## KOH in R3m
PBEsol results
unit cell volume (hexagonal axes): 131.3 Å³
number of atoms in the cell: 9
volume per atom: 14.59 Å³

## LaPd4Au in Cmmm
HSE06 results
unit cell volume (Z = 2): 228.3 Å³

## CaMnPb in P4/nmm
LDA results
remark: not the ground state
cell volume (6 atoms): 143.4 Å³

## Bi4P4Te3S in Pm
PBEsol results
cell volume V: 308.9 Å³
number of atoms in the cell: 12

## K3Tl4Te4 in Immm
r2SCAN results
volume of the conventional unit cell (22 atoms): 833.6 Å³

## TiTaCo2Ge2 in P4mm
r2SCAN results
unit cell volume (Z = 1): 83.27 Å³

## YTlSe2 in R-3m
SevenNet-l3i5 (machine-learned potential) results
cell volume V (hexagonal axes): 356.4 Å³
number of formula units Z: 3

## AgP3O8 in C2/m
SCAN+rVV10 results
unit cell volume: 272.7 Å³
number of atoms in the cell: 24

## BiGaSe3 in P21/m
r²SCAN+rVV10 results
unit cell volume: 299.5 Å³
number of atoms in the cell: 10
volume per atom: 29.95 Å³

## Ba2CaMgCd2Sb2As2 in Cm
HSE06 results
volume of the conventional unit cell (Z = 2): 596.0 Å³

## Sc2O3 in R3m
CHGNet 0.3.0 (machine-learned potential) results
unit cell volume (hexagonal axes): 188.1 Å³
number of formula units Z: 3

## AgTlTe in Pnma
LDA results
volume of the unit cell: 316.9 Å³
number of atoms in the cell: 12